Calculated properties

Crystal	Space group	System	Theory	Result
Ti5Si3	P63/mcm	-	DFT (LDA)	electronic density of states near the Fermi level (within about 0.4 eV) 0.726 states/eV per atom
PtRhV6	Pm-3	Rh-site Ir, 1 in 4	r²SCAN+SOC	electronic density of states near the Fermi level (within about 0.4 eV) 1.009 states/eV per atom
Mo3VZr2N6	P312	-	DFT-PBEsol	electronic density of states near the Fermi level (within about 0.4 eV) 0.349 states/eV per atom; GH 202.6 GPa; VRH Young's modulus 502.2 GPa; elastic stiffness c11 507.6 GPa; elastic stiffness c12 201.8 GPa; elastic stiffness c13 187.3 GPa
L12 FeNi3	-	Ni-site Hf, 1 in 24	HSE03	electronic density of states near the Fermi level (within about 0.4 eV) 0.310 states/eV per atom; electron spin polarization in an energy window around EF -21.60 %; maximum local spin moment 3.469 μB
WC-type ZrTe	-	Te-site Cl, 1 in 18	HSE12	electronic density of states near the Fermi level (within about 0.4 eV) 0.238 states/eV per atom
WSi5C6	P2	C-site N (next to 3 Si and 1 W), 1 in 12	hybrid DFT (HSE06)	electronic density of states near the Fermi level (within about 0.4 eV) 0.283 states/eV per atom
bcc W	-	-	SOGGA11	electronic density of states near the Fermi level (within about 0.4 eV) 0.471 states/eV per atom
La2Fe17	R-3m	-	hybrid DFT (HSE06)	electronic density of states near the Fermi level (within about 0.4 eV) 0.430 states/eV per atom; electron spin polarization in an energy window around EF -41.75 %; maximum local spin moment 3.018 μB
Mo2NbW5	Cmmm	-	optPBE-vdW	electronic density of states near the Fermi level (within about 0.4 eV) 0.501 states/eV per atom
PtNi2Cu3Al6	Fmm2	Fe substituting for Al (next to 6 Al, 2 Cu, 4 Ni and 2 Pt), 1 in 12	BLYP	electronic density of states near the Fermi level (within about 0.4 eV) 0.360 states/eV per atom; electron spin polarization in an energy window around EF -22.15 %; total spin moment per cell 3.143 μB; maximum local spin moment 2.702 μB
Al4ZnPd3Sr2	P-4m2	-	DFT (LDA)	electronic density of states near the Fermi level (within about 0.4 eV) 0.554 states/eV per atom
Ru6ZrP4	P-6m2	neutral Ru-site vacancy (11-fold site), 33-atom cell	HSE12	electronic density of states near the Fermi level (within about 0.4 eV) 0.249 states/eV per atom